orthorhombic KLaSi(CN2)4 in P21212, electron carriers by r2SCAN + SOC → (S²σ/τ)_max at T = 300 K 9.3 ×10¹⁰ W/(m K² s), (S²σ/τ)_max at T = 600 K 8.0 ×10¹⁰ W/(m K² s), (S²σ/τ)_max at T = 900 K 6.6 ×10¹⁰ W/(m K² s)
cubic Ba2ZnTeO6 in Fm-3m, positive charge carriers (holes) by r2SCAN + SOC → (S²σ/τ)_max at T = 300 K 32 ×10¹⁰ W/(m K² s), (S²σ/τ)_max at T = 600 K 52 ×10¹⁰ W/(m K² s), (S²σ/τ)_max at T = 900 K 58 ×10¹⁰ W/(m K² s)
monoclinic FeRuTe4 in P2/m, electron carriers by r2SCAN + SOC (remark: The undoped crystal's own electrons and holes change the coefficient by 10 μV/K or more up to 10¹⁹ per cm³ at 600 K and up to 10²⁰ at 900 K, and the second set's often at heavier doping and lower temperature too. Those values, of which some even have their sign reversed, hang on the gap, and on giving electrons and holes the same relaxation time. r2SCAN usually makes a gap too narrow) → (S²σ/τ)_max at T = 300 K subject to abs(S) ≥ 100 μV/K 16 ×10¹⁰ W/(m K² s)
monoclinic Cd2Sn2SbP3 in C2, positive charge carriers (holes) by r2SCAN + SOC (remark: The undoped crystal's own electrons and holes change the coefficient by 10 μV/K or more up to 10¹⁸ per cm³ at 600 K and up to 10¹⁹ at 900 K, and the second set's often at heavier doping and lower temperature too. Those values, of which some even have their sign reversed, hang on the gap, and on giving electrons and holes the same relaxation time. r2SCAN usually makes a gap too narrow. HSE06 gives these bands a gap of 0.79 eV) → (S²σ/τ)_max at T = 300 K subject to abs(S) ≥ 100 μV/K 7.5 ×10¹⁰ W/(m K² s), (S²σ/τ)_max at T = 600 K subject to abs(S) ≥ 100 μV/K 33 ×10¹⁰ W/(m K² s)
monoclinic La2CrO6 in C2/c, electron carriers by r2SCAN + SOC (remark: The electrons are so heavy that they may hop rather than move in bands, which the calculation assumes) → (S²σ/τ)_max at T = 600 K 11 ×10¹⁰ W/(m K² s), (S²σ/τ)_max at T = 900 K 11 ×10¹⁰ W/(m K² s)
CuAlSnSe4 in I-4, holes by HSE06 + SOC → (S²σ/τ)_max at T = 300 K subject to abs(S) ≥ 100 μV/K 9.5 ×10¹⁰ W/(m K² s)
Bi2TeS2 in R3m, electrons by HSE06 + SOC → (S²σ/τ)_max at T = 600 K subject to abs(S) ≥ 100 μV/K 6.0 ×10¹⁰ W/(m K² s)
orthorhombic YWN3 in Ama2, positive charge carriers (holes) by r2SCAN + SOC → (S²σ/τ)_max at T = 300 K 31 ×10¹⁰ W/(m K² s), (S²σ/τ)_max at T = 600 K 47 ×10¹⁰ W/(m K² s), (S²σ/τ)_max at T = 900 K 51 ×10¹⁰ W/(m K² s)
monoclinic Sr2(O2)F2 in C2/m, electron carriers by HSE06 + SOC → (S²σ/τ)_max at T = 300 K subject to abs(S) ≥ 100 μV/K 16 ×10¹⁰ W/(m K² s)
rhombohedral HgCd4Se5 in R3m, electron carriers by HSE06 + SOC → (S²σ/τ)_max at T = 300 K 1.1 ×10¹⁰ W/(m K² s), (S²σ/τ)_max at T = 600 K 3.1 ×10¹⁰ W/(m K² s), (S²σ/τ)_max at T = 900 K 5.5 ×10¹⁰ W/(m K² s)
monoclinic In(NO3)3 (indium nitrate) in Cc, positive charge carriers (holes) by HSE06 + SOC (remark: The holes are so heavy that they may hop rather than move in bands, which the calculation assumes) → (S²σ/τ)_max at T = 300 K 6.1 ×10¹⁰ W/(m K² s), (S²σ/τ)_max at T = 600 K 4.9 ×10¹⁰ W/(m K² s), (S²σ/τ)_max at T = 900 K 4.3 ×10¹⁰ W/(m K² s)
monoclinic SrGaF5 in C2/c, positive charge carriers (holes) by r2SCAN + SOC (remark: The holes are so heavy that they may hop rather than move in bands, which the calculation assumes) → (S²σ/τ)_max at T = 300 K 8.2 ×10¹⁰ W/(m K² s), (S²σ/τ)_max at T = 600 K 8.9 ×10¹⁰ W/(m K² s), (S²σ/τ)_max at T = 900 K 8.7 ×10¹⁰ W/(m K² s)
cubic Al8SbAs7 in F-43m, positive charge carriers (holes) by HSE06 + SOC → (S²σ/τ)_max at T = 300 K 6.3 ×10¹⁰ W/(m K² s), (S²σ/τ)_max at T = 600 K 22 ×10¹⁰ W/(m K² s), (S²σ/τ)_max at T = 900 K 39 ×10¹⁰ W/(m K² s)
Mg2ZrO4 in C2/m, electrons by r2SCAN + SOC → (S²σ/τ)_max at T = 300 K subject to abs(S) ≥ 100 μV/K 5.1 ×10¹⁰ W/(m K² s)
okayamalite (Ca2SiB2O7), positive charge carriers (holes) by HSE06 + SOC (remark: The holes are so heavy that they may hop rather than move in bands, which the calculation assumes) → (S²σ/τ)_max at T = 300 K 17 ×10¹⁰ W/(m K² s), (S²σ/τ)_max at T = 600 K 17 ×10¹⁰ W/(m K² s), (S²σ/τ)_max at T = 900 K 18 ×10¹⁰ W/(m K² s)
monoclinic NaVO2F2 in P21, electron carriers by HSE06 + SOC → (S²σ/τ)_max at T = 300 K 31 ×10¹⁰ W/(m K² s), (S²σ/τ)_max at T = 600 K 45 ×10¹⁰ W/(m K² s), (S²σ/τ)_max at T = 900 K 52 ×10¹⁰ W/(m K² s)
BaMgS2 in Pmmn, electrons by r2SCAN + SOC → (S²σ/τ)_max at T = 300 K 3.3 ×10¹⁰ W/(m K² s), (S²σ/τ)_max at T = 600 K 9.0 ×10¹⁰ W/(m K² s), (S²σ/τ)_max at T = 900 K 21 ×10¹⁰ W/(m K² s)
tetragonal Hg4BeSe5 in I-4, electron carriers by HSE06 + SOC → (S²σ/τ)_max at T = 300 K 0.88 ×10¹⁰ W/(m K² s), (S²σ/τ)_max at T = 600 K 2.4 ×10¹⁰ W/(m K² s), (S²σ/τ)_max at T = 900 K 4.6 ×10¹⁰ W/(m K² s)
monoclinic Au2AsP2 in C2/m, electron carriers by HSE06 + SOC → (S²σ/τ)_max at T = 300 K 2.8 ×10¹⁰ W/(m K² s), (S²σ/τ)_max at T = 600 K 12 ×10¹⁰ W/(m K² s), (S²σ/τ)_max at T = 900 K 28 ×10¹⁰ W/(m K² s)
Tl2CdSnTe4 in I-42m, holes by r2SCAN + SOC (remark: The undoped crystal's own electrons and holes change the coefficient by 10 μV/K or more up to 10¹⁸ per cm³ at 600 K and up to 10¹⁹ at 900 K, and the second set's often at heavier doping and lower temperature too. Those values, of which some even have their sign reversed, hang on the gap, and on giving electrons and holes the same relaxation time. r2SCAN usually makes a gap too narrow. HSE06 gives these bands a gap of 0.68 eV) → (S²σ/τ)_max at T = 300 K 3.4 ×10¹⁰ W/(m K² s), (S²σ/τ)_max at T = 600 K 9.1 ×10¹⁰ W/(m K² s), (S²σ/τ)_max at T = 900 K 17 ×10¹⁰ W/(m K² s)
tetragonal AgCd2AlSe4 in I-42m, electron carriers by HSE06 + SOC → (S²σ/τ)_max at T = 300 K 1.5 ×10¹⁰ W/(m K² s), (S²σ/τ)_max at T = 600 K 4.2 ×10¹⁰ W/(m K² s), (S²σ/τ)_max at T = 900 K 7.5 ×10¹⁰ W/(m K² s)
tetragonal Zn2GeS4 in I-42m, electron carriers by HSE06 + SOC → (S²σ/τ)_max at T = 300 K subject to abs(S) ≥ 100 μV/K 5.4 ×10¹⁰ W/(m K² s)
monoclinic ZnSb2 in P21/c, positive charge carriers (holes) by r2SCAN + SOC (remark: The undoped crystal's own electrons and holes change the coefficient by 10 μV/K or more up to 10¹⁸ per cm³ at 600 K and up to 10¹⁹ at 900 K, and the second set's often at heavier doping and lower temperature too. Those values hang on the gap, and on giving electrons and holes the same relaxation time. r2SCAN usually makes a gap too narrow. HSE06 gives these bands a gap of 0.80 eV) → (S²σ/τ)_max at T = 300 K 8.6 ×10¹⁰ W/(m K² s), (S²σ/τ)_max at T = 600 K 17 ×10¹⁰ W/(m K² s), (S²σ/τ)_max at T = 900 K 24 ×10¹⁰ W/(m K² s)
tetragonal Ba2LaZn2TaO8 in P4/mmm, electron carriers by r2SCAN + SOC (remark: The undoped crystal's own electrons and holes change the coefficient by 10 μV/K or more up to 10¹⁸ per cm³ at 300 K, up to 10¹⁹ at 600 K and up to 10²⁰ at 900 K, and the second set's often at heavier doping and lower temperature too. Those values hang on the gap, and on giving electrons and holes the same relaxation time. r2SCAN usually makes a gap too narrow. HSE06 gives these bands a gap of 1.27 eV) → (S²σ/τ)_max at T = 300 K 5.0 ×10¹⁰ W/(m K² s), (S²σ/τ)_max at T = 600 K 9.3 ×10¹⁰ W/(m K² s), (S²σ/τ)_max at T = 900 K 12 ×10¹⁰ W/(m K² s)
defect chalcopyrite cadmium aluminum selenide, electron carriers by HSE06 + SOC → (S²σ/τ)_max at T = 900 K subject to abs(S) ≥ 100 μV/K 9.6 ×10¹⁰ W/(m K² s)
β-LiAsSe2, electron carriers by r2SCAN + SOC (remark: The undoped crystal's own electrons and holes change the coefficient by 10 μV/K or more up to 10¹⁸ per cm³ at 900 K, and the second set's often at heavier doping and lower temperature too. Those values hang on the gap, and on giving electrons and holes the same relaxation time. r2SCAN usually makes a gap too narrow. HSE06 gives these bands a gap of 1.21 eV) → (S²σ/τ)_max at T = 300 K 14 ×10¹⁰ W/(m K² s), (S²σ/τ)_max at T = 600 K 30 ×10¹⁰ W/(m K² s), (S²σ/τ)_max at T = 900 K 49 ×10¹⁰ W/(m K² s)
Cs2Te5 in Cmcm, holes by r2SCAN + SOC (remark: The undoped crystal's own electrons and holes change the coefficient by 10 μV/K or more up to 10¹⁸ per cm³ at 600 K and up to 10¹⁹ at 900 K, and the second set's often at heavier doping and lower temperature too. Those values, of which some even have their sign reversed, hang on the gap, and on giving electrons and holes the same relaxation time. r2SCAN usually makes a gap too narrow. HSE06 gives these bands a gap of 0.83 eV) → (S²σ/τ)_max at T = 300 K 8.2 ×10¹⁰ W/(m K² s), (S²σ/τ)_max at T = 600 K 16 ×10¹⁰ W/(m K² s), (S²σ/τ)_max at T = 900 K 23 ×10¹⁰ W/(m K² s)
wurtzite-derived Zn2PN3, positive charge carriers (holes) by r2SCAN + SOC → (S²σ/τ)_max at T = 300 K 23 ×10¹⁰ W/(m K² s), (S²σ/τ)_max at T = 600 K 60 ×10¹⁰ W/(m K² s), (S²σ/τ)_max at T = 900 K 86 ×10¹⁰ W/(m K² s)
tetragonal Ga2TeSe2 in I41md, positive charge carriers (holes) by r2SCAN + SOC → (S²σ/τ)_max at T = 300 K 6.1 ×10¹⁰ W/(m K² s), (S²σ/τ)_max at T = 600 K 13 ×10¹⁰ W/(m K² s), (S²σ/τ)_max at T = 900 K 18 ×10¹⁰ W/(m K² s)
orthorhombic BaPdS2 in Cmcm, electron carriers by HSE06 + SOC → (S²σ/τ)_max at T = 300 K subject to abs(S) ≥ 100 μV/K 3.1 ×10¹⁰ W/(m K² s)
SnN2S2 in C2/m, electrons by HSE06 + SOC → (S²σ/τ)_max at T = 300 K 21 ×10¹⁰ W/(m K² s), (S²σ/τ)_max at T = 600 K 41 ×10¹⁰ W/(m K² s), (S²σ/τ)_max at T = 900 K 58 ×10¹⁰ W/(m K² s)
Ba2HfTiO6 in P4mm, electrons by r2SCAN + SOC → (S²σ/τ)_max at T = 300 K 6.7 ×10¹⁰ W/(m K² s), (S²σ/τ)_max at T = 600 K 20 ×10¹⁰ W/(m K² s), (S²σ/τ)_max at T = 900 K 39 ×10¹⁰ W/(m K² s)